Computed values

1. Al2Ga3N2P3 (space group Cm): PBEsol volume of the conventional unit cell (Z = 2) 319.5 Å³
2. Al4RhNi2Co (space group Fmm2): PBEsol unit cell volume 770.6 Å³, number of formula units Z 8, volume per atom 12.04 Å³
3. LaZnSi (space group Pmmm): r²SCAN conventional cell volume (6 atoms) 134.8 Å³, volume per atom 22.46 Å³
4. TiZr2HfSi4 (space group Pmm2): PBEsol volume of the unit cell 134.2 Å³, number of formula units Z 1